Computed values

According to r²SCAN, Ba2Au3Ga4Al (P-4m2) has a hyperbolic window width of 0.00 eV and a mean interband ε″ (800–2500 nm) of 31. At the r²SCAN level, Zr6CuIn2 (P-62m) shows a hyperbolic window width of 0.00 eV and a mean interband ε″ (800–2500 nm) of 26. According to r²SCAN, CaGaSn2 (P4/mmm) has a hyperbolic window width of 0.00 eV and a mean interband ε″ (800–2500 nm) of 48. At the r²SCAN level, Ca5Zn4In (P4/mmm) shows a hyperbolic window width of 0.00 eV and a mean interband ε″ (800–2500 nm) of 10. According to r²SCAN, Mg4Pd3Zn (P4/mmm) has a hyperbolic window width of 0.00 eV and a mean interband ε″ (800–2500 nm) of 39. At the r²SCAN level, YMg3Au2 (Pmc21) shows a hyperbolic window width of 0.00 eV and a mean interband ε″ (800–2500 nm) of 49. At the r²SCAN level, NiAuGa (Cmcm) shows a hyperbolic window width of 0.00 eV and a mean interband ε″ (800–2500 nm) of 37. At the r²SCAN level, CaAgGa2 (Cmcm) shows a hyperbolic window width of 0.00 eV and a mean interband ε″ (800–2500 nm) of 35. According to r²SCAN, ScZr2Ir3 (P-3m1) has a hyperbolic window width of 0.00 eV and a mean interband ε″ (800–2500 nm) of 20. According to r²SCAN, Zr5Zn2 (C2/c) has a hyperbolic window width of 0.00 eV and a mean interband ε″ (800–2500 nm) of 46. At the r²SCAN level, Pd7SnSb2As2 (I4/mmm) shows a hyperbolic window width of 0.28 eV and a mean interband ε″ (800–2500 nm) of 46. At the r²SCAN level, Ag3Au2Ga3 (Cmcm) shows a hyperbolic window width of 0.00 eV and a mean interband ε″ (800–2500 nm) of 65. According to r²SCAN, Zr2NbGa (P4/mmm) has a hyperbolic window width of 0.00 eV and a mean interband ε″ (800–2500 nm) of 42. According to r²SCAN, PdAuBi (Cmcm) has a hyperbolic window width of 0.00 eV and a mean interband ε″ (800–2500 nm) of 45. At the r²SCAN+rVV10 level, InSb2Te (C2/m) shows a hyperbolic window width of 0.00 eV and a mean interband ε″ (800–2500 nm) of 46. According to r²SCAN, ordered Mg2.5Zn0.5Ga (P63/mmc) has a hyperbolic window width of 0.06 eV and a mean interband ε″ (800–2500 nm) of 34.